{"compound": "Pd2Mg4Y", "space_group": "P4_2/mnm", "method": "r2SCAN", "reflectivity for light of wavelength 450 nm [%]": 60, "reflectivity for light of wavelength 550 nm [%]": 63, "reflectivity for light of wavelength 633 nm [%]": 68, "reflectivity for light of wavelength 650 nm [%]": 70}
{"compound": "InPdTeO6", "space_group": "P4_2nm", "method": "r2SCAN", "⟨V_Bader⟩(Pd) [Å³]": 12.5, "⟨V_Bader⟩(In) [Å³]": 11.2, "⟨V_Bader⟩(Te) [Å³]": 8.9, "⟨V_Bader⟩(O) [Å³]": 12.5}
{"compound": "ZnCu4Y5", "space_group": "P4/mmm", "method": "r2SCAN", "4d orbital population per Y atom (occupied states)": 2.3, "band center ε_4d − EF of occupied Y states [eV]": -1.95, "3d orbital population per Cu atom (occupied states)": 9.7, "band center ε_3d − EF of occupied Cu states [eV]": -3.15, "3d orbital population per Zn atom (occupied states)": 9.9, "band center ε_3d − EF of occupied Zn states [eV]": -7.31}
{"compound": "AuCu3Sc4", "space_group": "Pmmm", "method": "r2SCAN", "nearest-neighbour bond length d(Sc–Cu) [angstrom]": 2.77, "nearest-neighbour bond length d(Sc–Au) [angstrom]": 2.84}
{"compound": "RhLaH4", "space_group": "Immm", "method": "r2SCAN", "1s orbital population per H atom (occupied states)": 1.1, "occupied H 1s band center relative to the valence band maximum [eV]": -3.75}
{"compound": "ScSr2O3Cl", "space_group": "P4/nmm", "system": "+3% uniaxial strain along [110]", "method": "r2SCAN", "average volume per atom [Å^3/atom]": 17}
{"compound": "Sr2Au5Ge", "space_group": "I4mm", "method": "r2SCAN", "absorptive part of the interband relative permittivity at 0.5 eV": 59, "absorptive part of the interband relative permittivity at 0.75 eV": 51, "absorptive part of the interband relative permittivity at 1 eV": 42, "absorptive part of the interband relative permittivity at 1.25 eV": 26, "absorptive part of the interband relative permittivity at 1.5 eV": 16, "absorptive part of the interband relative permittivity at 2 eV": 13}
{"compound": "SiS2", "space_group": "I4/mcm", "method": "r2SCAN+D3(BJ)", "length of lattice vector a [angstrom]": 7.476, "cell parameter along the c axis [angstrom]": 5.570, "crystallographic density Dx [g/cc]": 1.967, "nearest-neighbor distance averaged over all atoms [angstrom]": 2.129, "shortest interatomic distance involving Si [angstrom]": 2.129, "experiment": "SiS2 (orthorhombic, Ibam): density 2.04 g/cm³"}
{"compound": "Ag3Au2Zn", "space_group": "Cmmm", "method": "r2SCAN", "total DOS at the Fermi energy calculated with SOC [per eV per atom]": 0.27}
{"compound": "Er4Ba3O9", "space_group": "R32", "method": "r2SCAN", "position of the strongest Raman peak [cm⁻¹]": 326, "orientationally averaged clamped-ion permittivity": 3.92}
{"compound": "BiYCl6", "space_group": "C2", "system": "selenium-for-chlorine substitution (site 2 of 3), 1 in 24", "method": "r2SCAN+D3(BJ)", "remark": "doubtful", "highest spin magnetic moment among all atomic sites [μ_B]": 0.706}
{"compound": "SnIrMg", "space_group": "F-43m", "method": "r2SCAN", "crystallographic density Dx [g/cc]": 9.18, "E_hull (compound itself excluded from the hull) [meV/atom]": 11, "cohesive energy per atom [eV per atom]": 4.43, "density of states at the Fermi level [per eV per atom]": 0.49}
{"compound": "U4Rb3O12", "space_group": "R-3m", "method": "r2SCAN+U shifted to the HSE06 gap", "long-wavelength refractive index": 2.05, "ion-clamped dielectric constant": 4.19, "optical constant n at 589 nm": 2.11, "Δn (long-wavelength limit)": 0.003, "birefringence at 589 nm": 0.004, "Abbe number": 24}
{"compound": "Hg3Mg2STe4", "space_group": "R3m", "method": "MACE-MPA-0 (machine-learned potential)", "lowest zone-center optical phonon frequency (negative if imaginary) [cm⁻¹]": 16.69}
{"compound": "InF2", "space_group": "C2/c", "method": "HSE06", "theoretical band-gap energy [eV]": 1.9}
{"compound": "BiLiF4", "space_group": "I4_1/amd", "method": "PBEsol", "remark": "without LO-TO splitting", "ω_max(Γ) [cm⁻¹]": 445}
{"compound": "Hg3Yb", "space_group": "P6_3/mmc", "method": "r2SCAN", "average phonon frequency of the Yb atoms [cm⁻¹]": 68, "average phonon frequency of the Hg atoms [cm⁻¹]": 55}
{"compound": "Heusler Co2FeSn", "space_group": "Fm-3m", "method": "r2SCAN", "CIELAB lightness": 82, "CIELAB a*": 2, "colour coordinate b*": 15, "C*": 15}
{"compound": "C8H16Au2N8Zn", "space_group": "C2/m", "method": "r2SCAN+rVV10", "zinc electric field gradient (Vzz) [×10²¹ V/m²]": 10.2, "(Vxx − Vyy)/Vzz at the Zn site": 0.19, "magnitude of the Zn quadrupole coupling constant [MHz]": 30.2, "Zn NQR frequency ν_NQR (highest line) [MHz]": 8.99}
{"compound": "SnAg2Te2Se", "space_group": "Cmc2_1", "system": "tin vacancy defect", "method": "r2SCAN+rVV10 with HSE06 band edges", "acceptor ionization energy (-1/0) [eV]": 0.39, "(-1/0) acceptor level below the conduction band [eV]": 0.14}
{"compound": "CoAsS", "space_group": "P2_13", "method": "r2SCAN, without spin-orbit coupling, over all directions", "me* [mₑ]": 2.92}
{"compound": "1L MoS2/TiSe2", "method": "r2SCAN+rVV10 with HSE06 band edges", "remark": "this method failed a lab check: a barrier's change between two contacts, against spectra", "ΦBn [eV]": 1.222, "ΦBp [eV]": 0.855}
{"compound": "Ca2Ir4SnGe3", "space_group": "P-4m2", "method": "r2SCAN", "remark": "metallic, and in good metals electrons carry most of the heat", "Pugh ratio (K/G)": 3.35, "longitudinal sound velocity [km/s]": 4.35, "S-wave velocity VS [km/s]": 2.01, "mean acoustic wave velocity [km/s]": 2.27, "ΘD [K]": 254, "minimum phonon thermal conductivity [W m-1 K-1]": 0.66}
{"compound": "B2NP", "space_group": "Pmc2_1", "system": "+1.2% biaxial strain in the (001) plane", "method": "r2SCAN", "lowest zone-center optical phonon frequency (negative if imaginary) [cm⁻¹]": 259.9, "mean κ_lat (T = 300 K) [W m-1 K-1]": 80.91, "mean phonon thermal conductivity κph at room temperature, excluding phonon-isotope scattering [W m-1 K-1]": 86.44}